Within DFT-PBEsol, Li2BeF4 (space group R-3) is found to have an E_f of -3.10 eV/atom. Measurements on Li2BeF4 (R-3) find a formation enthalpy of -2272.7 kJ/mol, or -3.365 eV/atom (hexagonal, 298 K).

TiAs2O6F2 (space group P-3m1) was studied in r2SCAN+D3(BJ), where its E_f equals -2.05 eV/atom.